Computed values

Formula & Space group & Case & Method & Result \\
\hline
LaCuSe2 (lanthanum copper selenide) & P2_1/c & neutral lanthanum monovacancy (V_La), La-rich limit & r²SCAN & unrelaxed formation energy 7.47 eV \\
Ni21Zn2B20 (nickel zinc boride) & I4/mmm & neutral nickel monovacancy (V_Ni), under Ni-rich conditions, 8j site with fractional coordinates 0.24, 0.5, 0 & r²SCAN & unrelaxed formation energy 1.01 eV; change of net moment 0.0 μB \\
La6ZnSb2 (lanthanum zinc antimonide) & P-62m & neutral lanthanum monovacancy (V_La), 3g (0.76, 0, 0.5), lanthanum-rich growth & r2SCAN+rVV10 & unrelaxed formation energy 2.01 eV; change of net moment -4.9 μB \\
HfNb2Si2 (hafnium niobium silicide) & P4/mbm & neutral silicon monovacancy (V_Si), Si-rich limit & r²SCAN & unrelaxed formation energy 3.19 eV; change of net moment 0.0 μB \\
Co3GaC (cobalt gallium carbide) & Pm-3m & neutral cobalt monovacancy (V_Co), Co-rich limit & r²SCAN & unrelaxed formation energy 1.18 eV; change of net moment -2.5 μB \\
Ta3Ge & I-4 & neutral Ge vacancy, Ge-rich & r²SCAN & unrelaxed formation energy 4.16 eV; change of net moment 0.0 μB \\
La3TiSb5 (lanthanum titanium antimonide) & P6_3/mcm & neutral lanthanum monovacancy (V_La), La-rich limit & r2SCAN+rVV10 & unrelaxed formation energy 4.54 eV; change of net moment 0.0 μB \\
Sr2Fe3O3Se2 & Pbam & neutral oxygen monovacancy (V_O), 4g (0.23, 0.08, 0), oxygen-rich growth & r²SCAN & unrelaxed formation energy 5.40 eV; change of net moment 0.0 μB \\